DFT results

compound; symmetry; functional; result
HgAs2; P43212, no. 96; DFT-r2SCAN; "volume of the conventional unit cell 316.7 Å³; number of atoms in the cell 12; volume per atom 26.39 Å³"
Sc4Ni2In3Si; I4/mmm; DFT-r2SCAN; "unit-cell volume 401.2 Å³; number of formula units Z 2"
Ni3Nb3Si2B; P-62m, no. 189; DFT-r2SCAN; "volume of the conventional unit cell 114.2 Å³; number of formula units Z 1"
WMo2S4Se2; P-6m2; r²SCAN+D3(BJ); "unit cell volume 173.5 Å³; number of formula units Z 1"
LaCuO2; Pmma; PBEsol0; "cell volume 125.4 Å³; number of formula units Z 2"
CuTiSr; P4mm, no. 99; DFT-r2SCAN; "volume of the unit cell (Z = 4) 326.3 Å³; volume per atom 27.19 Å³"
Ti3CaSr2O9; P4/mmm, no. 123; DFT-r2SCAN; "cell volume 176.4 Å³; number of formula units Z 1; volume per atom 11.76 Å³"
Cr5F11; Amm2, no. 38; r²SCAN+U; volume of the conventional unit cell (32 atoms) 447.7 Å³